Simulation summary

We ran DFT-PBEsol on Pb2MgS2Se [P-3m1] and found that its third-law entropy at 298.15 K is 246.54 J/(mol K).

In the lab, Hf (P63/mmc) shows a Grüneisen parameter of 1 and a standard entropy of 43.6 J/(mol K) (298 K). In the lab, Hf (hexagonal, P63/mmc) shows a heat capacity of 6.15 cal/(mol K) (298 K). In the lab, Hf (α (hcp), P63/mmc) shows a linear thermal expansion coefficient of 5.9 10⁻⁶/K (273 to 873 K, isotropic average). When face-centered cubic hafnium (Hf) is calculated with PET-OMAD-S (machine-learned potential), the isotropically averaged linear thermal expansion coefficient (TEC) at 300 K is 2.161 ppm/°C, the Gruneisen gamma at 300 K is 0.377, the heat capacity at 300 K under constant pressure is 24.67 J/(mol K) and the third-law entropy at 298.15 K is 51.12 J/(mol K).

We ran a learned potential, harmonic, at constant volume, on a structure that the potential relaxed and DFT didn't on CoAlSi [Pnma] and found that its MLIP harmonic C_V(298 K) is 63.0 J/(mol K).

In experiments on RbBr (Fm-3m), the linear thermal expansion coefficient is 38 10⁻⁶/K (NaCl type), the Grüneisen parameter is 1.43 (NaCl structure, 298 K, thermal expansion data), the heat capacity is 52.84 J/(mol K) (298 K) and the standard entropy is 108.2 J/(mol K) (B1, 298 K). We ran DFT (LDA) on rocksalt rubidium bromide (RbBr) [Fm-3m] and found that its isotropically averaged linear thermal expansion coefficient (TEC) at 300 K is 29.43 ppm/°C, its Gruneisen gamma at 300 K is 1.485, its heat capacity at 300 K under constant pressure is 51.20 J/(mol K) and its third-law entropy at 298.15 K is 103.00 J/(mol K).

Measurements on SiO2 (P42/mnm) find a standard entropy of 6.13 cal/(mol K) (stishovite, 298 K). We ran PET-OMAD-S (machine-learned potential) on rutile-type silica (SiO2) and found that its third-law entropy at 298.15 K is 25.815 J/(mol K).

Experimentally, K (Im-3m) has a linear thermal expansion coefficient of 83 10⁻⁶/K, a Grüneisen parameter of 1.4, a heat capacity of 29.4 J/(mol K) (bcc, 298 K) and a standard entropy of 64.18 J/(mol K) (298.15 K). When K [Im-3m] is calculated with DFT-PBEsol (remark: doubtful), the isotropically averaged linear thermal expansion coefficient (TEC) at 300 K is 63.05 ppm/°C, the Gruneisen gamma at 300 K is 1.197, the heat capacity at 300 K under constant pressure is 27.06 J/(mol K) and the third-law entropy at 298.15 K is 62.31 J/(mol K).

When Al3PN2 [P3m1] is calculated with DFT-PBEsol, the frequency of the lowest Γ-point optical mode (negative values denote imaginary frequencies) is 113.8 1/cm, the isotropically averaged linear thermal expansion coefficient (TEC) at 300 K is 2.818 ppm/°C, the Gruneisen gamma at 300 K is 0.461, the heat capacity at 300 K under constant pressure is 108.66 J/(mol K) and the third-law entropy at 298.15 K is 90.72 J/(mol K).

As measured, CuTi2 (I4/mmm) has a melting point of 1005 °C (MoSi2 type, incongruent, peritectic). We ran PET-MAD corrected by r2SCAN, by thermodynamic integration on CuTi2 [I4/mmm] and found that its T_m is 1387 K, its enthalpy of fusion from a DFT-corrected potential is 53.4 kJ/mol and its volume change on melting (DFT-corrected potential) is 1.8 %.